DFT results

cubic CaB6 (calcium hexaboride) (Pm-3m, No. 221)
functional: PET-OMat-S (machine-learned potential)
unit-cell volume: 71.23 Å³
number of atoms in the cell: 7

Mo4GaSe8 (F-43m)
functional: PET-OMat-S (machine-learned potential)
unit-cell volume: 1085 Å³
number of formula units Z: 4

Cd2Mg2S3Se (R3m)
functional: PET-OMat-S+D3(BJ) (machine-learned potential)
unit-cell volume (hexagonal axes): 590.2 Å³
number of atoms in the cell: 24
volume per atom: 24.59 Å³

CaAgPb2 (P4/nmm)
functional: vdW-DF-cx
unit-cell volume: 206.2 Å³
number of formula units Z: 2

CaHg2 (C2/m)
functional: GGA-PBEsol
unit-cell volume: 291.5 Å³
number of atoms in the cell: 12

tetragonal AgAuTe2 (P4/mmm, No. 123)
functional: r2SCAN+rVV10
unit-cell volume: 95.48 Å³
number of atoms in the cell: 4
volume per atom: 23.87 Å³

Mn3B2 (Cmmm)
functional: r2SCAN meta-GGA
unit-cell volume: 96.60 Å³
number of formula units Z: 2

tetragonal NiCuSb (P4/nmm, No. 129)
functional: r2SCAN meta-GGA
unit-cell volume (6 atoms): 92.22 Å³

monoclinic Zn2InO4 (C2/m, No. 12)
functional: r2SCAN meta-GGA
unit-cell volume: 1555 Å³
number of atoms in the cell: 126

tetragonal NbTa2Mo5 (I4/mmm, No. 139)
functional: r2SCAN+SOC
unit-cell volume: 262.6 Å³
number of atoms in the cell: 16

rhombohedral Al2ScGaN4 (R3m, No. 160)
functional: GGA-PBEsol
unit-cell volume (hexagonal axes): 223.5 Å³
number of atoms in the cell: 24
volume per atom: 9.314 Å³

orthorhombic RbKC2 (Pmmn, No. 59)
functional: HSE06 hybrid DFT
unit-cell volume: 211.7 Å³
number of formula units Z: 2

cubic ZrSiO4 (zirconium silicate) (F-43m, No. 216)
functional: rigid-ion Morse (force field)
unit-cell volume: 585.0 Å³
number of atoms in the cell: 24

MgTa3Ru4 (I4/mmm)
functional: r2SCAN meta-GGA
unit-cell volume: 245.4 Å³
number of formula units Z: 2

orthorhombic V5Zn (Cmmm, No. 65)
functional: HSE06 hybrid DFT
unit-cell volume: 159.0 Å³
number of formula units Z: 2

cubic MgFeRh2 (Fm-3m, No. 225)
functional: r2SCAN meta-GGA
unit-cell volume: 221.8 Å³
number of atoms in the cell: 16
volume per atom: 13.86 Å³

W2SO5 (P4mm)
functional: HSE06 hybrid DFT
unit-cell volume: 153.3 Å³
number of formula units Z: 1
volume per atom: 19.16 Å³

monoclinic Gd2GaAlO6 (Cm, No. 8)
functional: GGA-PBEsol
unit-cell volume (20 atoms): 264.8 Å³

monoclinic Ba2SrPbS4 (P2/m, No. 10)
functional: SCAN+rVV10
unit-cell volume (Z = 1): 236.5 Å³

hexagonal ScMg2Si2 (P63/mmc, No. 194)
functional: r2SCAN meta-GGA
unit-cell volume: 245.1 Å³
number of atoms in the cell: 10

orthorhombic La4MgFe (Immm, No. 71)
functional: r2SCAN meta-GGA
unit-cell volume: 754.6 Å³
number of atoms in the cell: 24
volume per atom: 31.44 Å³

cubic NiPd3In8 (Pm-3m, No. 221)
functional: HSE06 hybrid DFT
unit-cell volume: 255.7 Å³
number of atoms in the cell: 12

tetragonal In2AlAsSb2 (I-4m2, No. 119)
functional: PET-MAD-S 1.6 (machine-learned potential)
unit-cell volume: 370.7 Å³
number of atoms in the cell: 12

Co3RhS8 (R-3)
functional: r2SCAN meta-GGA
unit-cell volume (hexagonal axes, Z = 3): 524.5 Å³

Zr2Si3 (I-4m2)
functional: r2SCAN meta-GGA
unit-cell volume: 1026 Å³
number of atoms in the cell: 60
volume per atom: 17.10 Å³

monoclinic SiS2 (silicon disulfide) (P21/c, No. 14)
functional: PET-OMAD-S+D3(BJ) (machine-learned potential)
unit-cell volume: 250.6 Å³
number of formula units Z: 4

cubic TaCoW2 (F-43m, No. 216)
functional: GGA-PBEsol
remark: not the ground state
unit-cell volume (16 atoms): 239.2 Å³

In2Al4P5Sb (P3m1)
functional: PET-OMAD-S (machine-learned potential)
unit-cell volume (Z = 1): 280.2 Å³

cubic TaNb3C4 (Pm-3m, No. 221)
functional: LAK
unit-cell volume: 91.56 Å³
number of atoms in the cell: 8

monoclinic TlHgO2 (C2, No. 5)
functional: r2SCAN meta-GGA
unit-cell volume (16 atoms): 268.5 Å³
volume per atom: 16.78 Å³

orthorhombic NiGa2O4 (nickel gallate) (Imma, No. 74)
functional: r2SCAN+U
unit-cell volume (28 atoms): 282.5 Å³

Hf3AuGa3 (C2/m)
functional: r2SCAN meta-GGA
unit-cell volume (28 atoms): 509.8 Å³